DFT results

## Fr2Rb4I5Br (space group No. 12)
r²SCAN+SOC results
remark: doubtful: it includes the strain energy of another functional's geometry
energy relative to the composition-weighted average of FrRb2Br3 and FrRb2I3 in their P-3m1 forms: 4.336 meV atom⁻¹